Within r²SCAN, Al₂Mn₃CrB₄ [Pmm2] is found to have a bulk modulus of 163 GPa. CrBaF₆ [Fm3̄m] was studied in GGA-PBEsol, where its bulk modulus equals 46 GPa. ScBiSe₃ [P2₁/m] was studied in r²SCAN+rVV10, where its bulk modulus equals 38 GPa. Ga₅NAs₄ [I4̄] was studied in GFN1-xTB (tight binding), where its bulk modulus equals 62 GPa. Sc4Hf [Cmmm] was studied in r²SCAN, where its bulk modulus equals 63 GPa. Within PET-OMat-S (machine-learned potential), Al₂Ni₃Mo [P4/mmm] is found to have a bulk modulus of 179 GPa. Within r²SCAN, Pt₂PdCa₄ [R3̄m] is found to have a bulk modulus of 57 GPa. Within r²SCAN, Pt₆NiMg₅ [Immm] is found to have a bulk modulus of 149 GPa. TiZrRb₄As₄ [I222] was studied in r²SCAN, where its bulk modulus equals 22 GPa. PdFe₇ [Im3̄m] was studied in GGA-PBEsol, where its bulk modulus equals 187 GPa. Within PET-OMAD-S (machine-learned potential), ZnHg₄SeTe₄ [R3m] is found to have a bulk modulus of 43 GPa. YRh2Zn3 [P6/mmm] was studied in r²SCAN, where its bulk modulus equals 131 GPa. Within r²SCAN, Ti₅Si₅Se₄S [P4/n] is found to have a bulk modulus of 70 GPa. Within r²SCAN, Sn₃ZnSr [I4mm] is found to have a bulk modulus of 47 GPa. Within r²SCAN, Sc2Ni2Pd [P4/mbm] is found to have a bulk modulus of 124 GPa. Within r²SCAN, Nb₃BaO₇N [Cm] is found to have a bulk modulus of 120 GPa.